DFT results

crystal	symmetry	system	theory	remark	energy of cleavage [J/m2]
Ge2Sb2S5	P-3m1	sheet, 2 layers	rev-vdW-DF2	-	0.30
BiSbTe₃	No. 160	two-dimensional structure, 2L	PBE+D3(BJ)	-	0.47
CdTeMoO₆	No. 113	two-dimensional structure, 2L	PBE+D3(BJ)	-	0.53
Pb₃SnO₄	No. 107	two-dimensional structure, thickness 1 layer	rev-vdW-DF2	-	0.33
SnZnBr₆	No. 146	two-dimensional structure, thickness 1 layer	PET-OMAD-S+D3(BJ) (machine-learned potential)	-	0.30
BiSbTe₂Se	No. 160	two-dimensional structure, thickness 1 layer	LDA (VWN)	doubtful: it includes the strain energy of another functional's geometry	0.33
Sn₂HfSe₆	No. 12	two-dimensional structure, thickness 1 layer	PET-OMAD-S+D3(BJ) (machine-learned potential)	-	0.58
SnCuO2	P4mm	sheet, 3 layers	PBE+D3(BJ)	-	0.40
Hf2SnS6	C2/m	sheet, 1 layer	rev-vdW-DF2	-	0.30
MoWSe₄	No. 51	two-dimensional structure, 2L	PET-MAD-S 1.6+D3(BJ) (machine-learned potential)	-	0.46
alpha-germanium(II) sulfide	-	two-dimensional structure, thickness 1 layer	rev-vdW-DF2	-	0.50
Sn3SSe5	Cm	sheet, 1 layer	PBE+D3(BJ)	-	0.35
2H-tungsten(IV) sulfide	-	two-dimensional structure, 2L	DFT-LDA	-	0.30
1T-HfSe2	P-3m1	sheet, 4 layers	MACE-MPA-0+D3(BJ) (machine-learned potential)	-	0.49
α-SnO	P4/nmm	sheet, 3 layers	DFT-LDA	-	0.50
MoSeTe	No. 160	two-dimensional structure, 4L	PBE+D3(BJ)	-	0.70
2H epsilon-gallium monoselenide	-	two-dimensional structure, 3L	PET-MAD-S 1.6+D3(BJ) (machine-learned potential)	-	0.32
HfTe2	P-3m1	sheet, 2 layers	PBE+D3(BJ)	-	0.54
niobium oxydiiodide (NbOI₂)	No. 5	two-dimensional structure, 2L	PBE+D3(BJ)	-	0.30
InGaSe2	P-3m1	sheet, 1 layer	DFT-LDA	-	0.15
TiGePTe₂	No. 160	two-dimensional structure, thickness 1 layer	DFT-LDA	-	0.39
Bi₂Y₂Se₃Te₃	No. 8	two-dimensional structure, thickness 1 layer	PBE+D3(BJ)	-	0.45
GaCuSTe	No. 6	two-dimensional structure, thickness 1 layer	PBE+D3(BJ)	-	0.44
3R-MoSe2	R3m	sheet, 2 layers	PBE+D3(BJ)	-	0.58
Bi4S3Te3	C2/m	sheet, 2 layers	MACE-MPA-0+D3(BJ) (machine-learned potential)	-	0.36
In₄Se₃S	No. 8	two-dimensional structure, 2L	PBE+D3(BJ)	-	0.30
Mo2SSe3	Pmn21	sheet, 1 layer	PBE+D3(BJ)	-	0.55
Hf₂S₃Se	No. 8	two-dimensional structure, thickness 1 layer	r²SCAN+D3(BJ)+SOC	-	0.32
Bi₃SbTe₆	No. 8	two-dimensional structure, 2L	PBE+D3(BJ)	-	0.46
ReMo₂WS₈	No. 6	two-dimensional structure, 2L	PBE+D3(BJ)	-	0.59
tolbachite (CuCl2)	C2/m	sheet, 1 layer	PBE+D3(BJ)	-	0.21
SnCdS₂	No. 160	two-dimensional structure, 3L	PET-OMat-S+D3(BJ) (machine-learned potential)	-	0.33